Simulation summary

formula & space group & method & remark & result \\
\hline
C16H14Cl2N2O2 & P21/c & r2SCAN+rVV10 & - & main component V_zz of the EFG tensor at O -15.1 ×10²¹ V/m²; EFG asymmetry parameter η at the O site 0.26; size of the O NMR quadrupolar coupling C_Q 9.32 MHz; position of the highest-frequency peak in the oxygen NQR spectrum 2.76 MHz; main component V_zz of the EFG tensor at N -7.55 ×10²¹ V/m²; EFG asymmetry parameter η at the N site 0.38 \\
Ge3TeSe2 & P3m1 & HSE06 & - & calculated minimum direct band gap 0.82 eV; calculated band gap including spin-orbit coupling 0.56 eV; calculated SOC-corrected minimum direct gap 0.80 eV \\
amorphous Si93N7 at 2.264 g/cm³ & - & r2SCAN+rVV10 & a learned potential made the glass; this method failed its lab check; its conductivities tend to be low & k_AF (T = 600 K) 0.829 W m-1 K-1 \\
Cs2BaHgSb2 & Pmc21 & r2SCAN+rVV10 & - & Sb 5s electron count per atom (filled states) 1.8; antimony 5s band centre (filled states only, valence band top at zero) -8.48 eV; Sb 5p electron count per atom (filled states) 4.7; antimony 5p band centre (filled states only, valence band top at zero) -1.39 eV \\